WO2F2 (Cmcm, #63) | r²SCAN and r²SCAN+rVV10 | electronic permittivity 3.68 | ionic permittivity 4.94 | refractive index 1.92 | birefringence 0.399 | reflectance below the gap 0.099 | electronic polarisability 7.01 Å³ per formula unit
TaRuSi (Pnma, #62) | r2SCAN meta-GGA | calculated band gap with spin-orbit coupling 0.00 eV [lab value: TaRuSi (oI36, Ima2): band gap 0 eV (a metal, no gap)]
Ta2RhAu (Pmmm, #47) | r2SCAN meta-GGA | plasma frequency 5.98 eV | rms Fermi velocity 5.95 ×10⁵ m/s | resistivity times mean free path 8.61 ×10⁻¹⁶ Ω m² | lowest plasma frequency 5.71 eV | highest plasma frequency 6.12 eV | resistivity times mean free path along best axis 7.72 ×10⁻¹⁶ Ω m²
K6Fe3Br14 (P1) | r²SCAN+U+rVV10 | magnetic moment 0.26 μB/atom
cubic YOF (F-43m), at 600 K | r2SCAN meta-GGA | median free path (heat carriers) 9.0 nm | median speed (heat carriers) 3.8 km/s | median lifetime (heat carriers) 2.1 ps
Cs2TlCaCl5 (P4/mmm, #123) | r²SCAN+rVV10 shifted to the HSE06 gap | refractive index at long wavelengths 1.69 | electronic permittivity 2.86 | refractive index at 589 nm 1.72 | birefringence at long wavelengths 0.023 | birefringence at 589 nm 0.022 | Abbe number 31
Pd3Pt3Ga2 (Pmmm, #47) | r2SCAN meta-GGA | reflectance (450 nm) 62 % | reflectance (550 nm) 65 % | reflectance (633 nm) 63 % | reflectance (650 nm) 63 %
ζ-Fe2N-structured W2C (111)/Na (110) interface | r²SCAN+rVV10 | work of separation 1.54 J/m² | work of adhesion (at most twice the metal's surface energy) 0.53 J/m² | contact angle 0 degrees | spacing 1.87 Å
La3Al2Si4 (C2/m, #12) | r2SCAN meta-GGA | interband ε2 (3 eV) 13 | interband ε2 (5 eV) 7.5
La2CuTiS5 (Cmc2_1, #36) | r2SCAN meta-GGA | largest spin moment within a sphere 0.67 μB | best other order less best altermagnet -31 meV per magnetic atom
Sc4AsTeSeS (P2/m, #10), at the lattice parameters of Sc4SbTeSeS | DFT (PBEsol) | density of states within about 0.2 eV of the Fermi level 0.507 states/eV per atom
FeGa (P4/mmm, #123), (211) surface | r2SCAN meta-GGA | surface energy 1.53 J/m2
Bi3AsSe3 (P21/m) | r2SCAN meta-GGA | bulk modulus 22 GPa
AgVF6 (P42/mcm), electrons | HSE06 + SOC (remark: The electrons are so heavy that they may hop rather than move in bands, which the calculation assumes) | Seebeck coefficient at 600 K (doping 1e+18 per cm³) -898 μV/K | Seebeck coefficient at 600 K (doping 1e+19 per cm³) -700 μV/K | Seebeck coefficient at 600 K (doping 1e+20 per cm³) -502 μV/K | Seebeck coefficient at 600 K (doping 1e+21 per cm³) -303 μV/K
Y3FeO6 (Cmc2_1, #36) | r²SCAN+U and HSE06 | electronic permittivity 3.92 | ionic permittivity 9.79 | refractive index 1.98 | birefringence 0.049 | reflectance below the gap 0.108 | electronic polarisability 15.7 Å³ per formula unit
CsK2AlO3 (C2/m, #12) | r2SCAN meta-GGA | energy above hull 3 meV/atom | cohesive energy 4.21 eV/atom | density 3.60 g/cm³